Simulation summary

formula  case  functional  acceptor ionization energy (-1/0) [eV]  (-1/0) defect level below the bottom of the conduction band [eV]
zincblende gallium(III) antimonide  point defect C_{Sb}  DFT-HSE06  0.02  0.86